| Crystal | Space group | Case | Method | Remark | Close anti-site pair energy [eV] |
|---|---|---|---|---|---|
| Aurivillius-phase SrBi2Ta2O9 | Cmc21 | Bi and Sr on each other's sites, charge: 0 | r2SCAN | - | 0.82 |
| BaMnAsF | P4/nmm | one arsenic and one manganese atom with their lattice sites swapped, charge: 0 | r2SCAN | - | 6.12 |
| 3R beta-copper thiocyanate | R3m | one nitrogen and one sulfur atom with their lattice sites swapped, charge: 0 | r2SCAN | - | 1.03 |
| NiB | Cmcm | B and Ni on each other's sites, charge: 0 | r2SCAN | - | 2.88 |
| Ge$_2$SiS$_4$ | P2$_1$/c | one germanium and one silicon atom with their lattice sites swapped, charge: 0 | r2SCAN+rVV10 | - | 1.65 |
| YCuO$_3$ | Pbcm | one copper and one yttrium atom with their lattice sites swapped, charge: 0 | r2SCAN | ends as another defect, in which an exchanged atom lies far from the site that it was given | 3.01 |
| B19 TiPd | Pmma | Pd and Ti on each other's sites, charge: 0 | r2SCAN | - | 1.00 |
| AlWO4 | C2/m | Al and W on each other's sites, charge: 0 | r2SCAN+U | - | 1.44 |